Q: What does PET-OMat-S (machine-learned potential) give for KH2SI [Pmma, orthorhombic]?
A: The wavenumber of the lowest-lying optical phonon at the Brillouin zone centre (negative if imaginary) is 32.13 1/cm.

Task: estimate the SevenNet-l3i5 (machine-learned potential) result for YHfZr [P3m1, trigonal].
Answer: wavenumber of the lowest-lying optical phonon at the Brillouin zone centre (negative if imaginary) 38.86 1/cm

Task: estimate the vdW-DF2 result for PtNiCu2 [I4/mmm, tetragonal].
Answer: wavenumber of the lowest-lying optical phonon at the Brillouin zone centre (negative if imaginary) 107.6 1/cm

Q: What does r2SCAN+D3(BJ)-ATM give for CAsO3 [R-3m, rhombohedral]?
A: The wavenumber of the lowest-lying optical phonon at the Brillouin zone centre (negative if imaginary) is -290.4 1/cm, the average high-frequency dielectric constant is 6.670 and the static refractive index n(0) averaged over directions is 2.583.

Q: What does bond-order (force field) give for ordered CdSe0.25Te0.75 [Pm, monoclinic] (-1% biaxial strain in the (001) plane)?
A: The wavenumber of the lowest-lying optical phonon at the Brillouin zone centre (negative if imaginary) is 48.38 1/cm.

Q: What does PBEsol give for Sr2Zn2GeSn [P-6m2]?
A: The wavenumber of the lowest-lying optical phonon at the Brillouin zone centre (negative if imaginary) is 53.76 1/cm.

Q: What does EAM (force field) give for Mg2PdAl [P6_3/mmc, hexagonal]?
A: The wavenumber of the lowest-lying optical phonon at the Brillouin zone centre (negative if imaginary) is -52.96 1/cm.

Q: What does MACE-MPA-0 (machine-learned potential) give for YCuMnGe2 [I-4m2, tetragonal]?
A: The wavenumber of the lowest-lying optical phonon at the Brillouin zone centre (negative if imaginary) is 95.63 1/cm.

Task: estimate the SevenNet-l3i5+D3(BJ) (machine-learned potential) result for SbBr3 [P-1, triclinic] (at 4 GPa).
Answer: wavenumber of the lowest-lying optical phonon at the Brillouin zone centre (negative if imaginary) 18.53 1/cm

Task: estimate the PBEsol result for infinite-layer CaCuO2 (+1.5% uniaxial strain along [110]).
Answer: wavenumber of the lowest-lying optical phonon at the Brillouin zone centre (negative if imaginary) 115.9 1/cm

Q: What does Stillinger-Weber (force field) give for ordered ZnS0.8Te0.2 [R3m, rhombohedral]?
A: The wavenumber of the lowest-lying optical phonon at the Brillouin zone centre (negative if imaginary) is 45.40 1/cm.

Q: What does HSE06 give for ZrRuNiAl [F-43m, cubic]?
A: The wavenumber of the lowest-lying optical phonon at the Brillouin zone centre (negative if imaginary) is 173.9 1/cm.